Calculated properties

triclinic C$_{5}$H$_{15}$NO$_{6}$P$_{2}$ (#2) was studied in r²SCAN+rVV10, where its energy above the convex hull equals 87 meV atom⁻¹, its cohesive energy equals 4.31 eV per atom and its density equals 1.69 g/cm^3.
Within r²SCAN+rVV10, BaCu (R-3m) is found to have an energy above the convex hull of 0.0 meV atom⁻¹, a cohesive energy of 3.20 eV per atom and a density of 4.79 g/cm^3.